Computed values

r2SCAN meta-GGA run on SbGaO3 (Pcca) finished: unit cell volume (Z = 4) = 267.7 Å³
rev-vdW-DF2 run on InOCl (Pmmn) finished: unit cell volume = 119.0 Å³, number of formula units Z = 2, volume per atom = 19.83 Å³
r²SCAN+rVV10 run on Ta2S (P4/nmm) finished: unit cell volume = 101.4 Å³, number of atoms in the cell = 6, volume per atom = 16.90 Å³
PET-OMat-S+D3(BJ) (machine-learned potential) run on CdI2-type MgCl2 finished: unit cell volume (3 atoms) = 65.91 Å³
optB88-vdW run on Ti2HfCN2 (I4/mmm) finished: unit cell volume = 127.1 Å³, number of formula units Z = 2, volume per atom = 10.59 Å³
r2SCAN meta-GGA run on Pd3Cs2S4 (Fmmm) finished: unit cell volume (Z = 4) = 973.1 Å³
r²SCAN+rVV10 run on CoLa4Sb2 (I4/mmm) finished: unit cell volume (Z = 2) = 430.1 Å³
PET-OMat-S (machine-learned potential) run on Cd3MgTe4 (Pmm2) finished: unit cell volume (8 atoms) = 286.9 Å³
DFT (PBEsol) run on ZnSiN2 (R-3m) finished: unit cell volume (hexagonal axes) = 102.7 Å³, number of formula units Z = 3
rVV10 run on Ag2Ge3 (P63/mmc) finished: unit cell volume (Z = 2) = 208.8 Å³
r2SCAN meta-GGA run on PbTlKI4 (Cm) finished: unit cell volume = 614.2 Å³, number of formula units Z = 2
PET-OMAD-S (machine-learned potential) run on CsCl-type MgPd (Pm-3m) finished: unit cell volume = 31.07 Å³, number of atoms in the cell = 2, volume per atom = 15.54 Å³
PET-MAD-S 1.6+D3(BJ) (machine-learned potential) run on TaGaO4 (P1) finished: unit cell volume = 300.2 Å³, number of formula units Z = 4
DFT (PBEsol) run on TaCuAgLiTe4 (P222) finished: unit cell volume = 238.2 Å³, number of formula units Z = 1
r2SCAN meta-GGA run on RuReLi2P2 (P-4m2) finished: unit cell volume = 92.88 Å³, number of atoms in the cell = 6
PET-OMat-S (machine-learned potential) run on WV6O12 (R-3) finished: unit cell volume (hexagonal axes) = 614.1 Å³, number of formula units Z = 3
DFT (PBE) run on PbSn2Si (R3m) finished: unit cell volume (hexagonal axes) = 404.4 Å³, number of atoms in the cell = 12
r²SCANh run on SrGeS2 (P21/c) finished: unit cell volume (16 atoms) = 397.9 Å³
rVV10 run on PtSe4 (P21/c) finished: unit cell volume = 237.2 Å³, number of formula units Z = 2
PET-OMAD-S (machine-learned potential) run on AlIn5AsNSb4 (Pm) finished: unit cell volume (12 atoms) = 343.9 Å³
MACE-MPA-0+D3(BJ) (machine-learned potential) run on beta-Ga2O3 (C2/m) finished: unit cell volume = 214.4 Å³, number of formula units Z = 4
DFT-LDA run on ZnK2MgH5F (I4mm) finished: unit cell volume = 233.4 Å³, number of atoms in the cell = 20
HSE06+D3 run on CS2 (Cmce) finished: unit cell volume = 354.1 Å³, number of atoms in the cell = 12
r2SCAN meta-GGA run on La6AgGa (I4/mmm) finished: unit cell volume = 507.8 Å³, number of formula units Z = 2, volume per atom = 31.73 Å³